Hf2 Sc4 Zr1 (Immm, no. 71) / r2SCAN meta-GGA / magnetic moment on the hafnium atom: -0.05 Bohr magnetons
Ni1 O6 Pt2 Zn1 (Cmmm, no. 65), at 600 K / r2SCAN+U / 50% thermal conductivity accumulation frequency: 66 cm⁻¹ / 90% thermal conductivity accumulation frequency: 238 cm⁻¹